Computed values

Q: What does r2SCAN meta-GGA give for MoTcB (molybdenum technetium boride) (Cmcm, No. 63)?
A: The root-mean-square Fermi velocity is 5.26 10⁵ m/s, the plasma frequency along a is 6.81 eV, the plasma frequency along b is 4.89 eV and the plasma frequency along c is 6.94 eV.

Q: What does r2SCAN meta-GGA give for ScTiH3 (scandium titanium hydride) (P4/nmm, No. 129)?
A: The root-mean-square Fermi velocity is 3.70 10⁵ m/s, the plasma frequency along a is 4.20 eV, the plasma frequency along b is 4.20 eV and the plasma frequency along c is 1.68 eV.

Q: What does r2SCAN meta-GGA give for Ni3IrGe4 (nickel iridium germanide) (Pm, No. 6)?
A: The root-mean-square Fermi velocity is 5.07 10⁵ m/s, the plasma frequency along a is 3.86 eV, the plasma frequency along b is 4.13 eV and the plasma frequency along c is 2.73 eV.

Q: What does r2SCAN meta-GGA give for Th5BS4 (I4/m, No. 87)?
A: The root-mean-square Fermi velocity is 5.59 10⁵ m/s, the plasma frequency along a is 3.64 eV, the plasma frequency along b is 3.64 eV and the plasma frequency along c is 5.01 eV.

Q: What does r2SCAN meta-GGA give for Ir2Al3 intermetallic (Immm, No. 71)?
A: The root-mean-square Fermi velocity is 7.13 10⁵ m/s.